Crystal, Symmetry, Case, Functional, Remark, Result
RuAs2O6, P4_2/mnm, "double counting: fixed, bands: r2scan, kelvin: 600", "r²SCAN+DMFT at 600 K with a fixed double counting, paramagnetic, with an assumed rate for phonons", with mostly assumed scattering, "ρ (paramagnetic, DMFT, T = 600 K) 148 micro-ohm cm"
D019 Fe3Ge, P63/mmc, "j: 1.4, double counting: fixed, bands: r2scan, kelvin: 600", "r²SCAN+DMFT at 600 K with J = 1.4 eV and a fixed double counting, paramagnetic, with an assumed rate for phonons", -, "ρ (paramagnetic, DMFT, T = 600 K) 177 micro-ohm cm; paramagnetic DMFT Seebeck coefficient at 600 K -6.1 μV K⁻¹"